Q: What does DFT-r2SCAN give for Mg2Pd8Sb (C2/m)?
A: The Fermi-level DOS projected onto Pd 4d orbitals (per eV per Pd atom) is 0.28, the Fermi-level DOS projected onto Sb 5s orbitals (per eV per Sb atom) is 0.11 and the Fermi-level DOS projected onto Sb 5p orbitals (per eV per Sb atom) is 0.46.

Task: estimate the DFT-r2SCAN result for Zr2Ir2Au (P4/mbm).
Answer: Fermi-level DOS projected onto Zr 4d orbitals (per eV per Zr atom) 0.70, Fermi-level DOS projected onto Ir 5d orbitals (per eV per Ir atom) 0.31 and Fermi-level DOS projected onto Au 5d orbitals (per eV per Au atom) 0.058

Task: estimate the DFT-r2SCAN result for ScZn2Si2 (C2/m).
Answer: Fermi-level DOS projected onto Sc 3d orbitals (per eV per Sc atom) 0.49, Fermi-level DOS projected onto Zn 3d orbitals (per eV per Zn atom) 0.009 and Fermi-level DOS projected onto Si 3p orbitals (per eV per Si atom) 0.20

Task: estimate the DFT-r2SCAN result for LaAg2Al4Si (P4/nmm).
Answer: Fermi-level DOS projected onto La 5d orbitals (per eV per La atom) 0.32, Fermi-level DOS projected onto La 4f orbitals (per eV per La atom) 0.11, Fermi-level DOS projected onto Ag 4d orbitals (per eV per Ag atom) 0.038, Fermi-level DOS projected onto Al 3p orbitals (per eV per Al atom) 0.17 and Fermi-level DOS projected onto Si 3p orbitals (per eV per Si atom) 0.19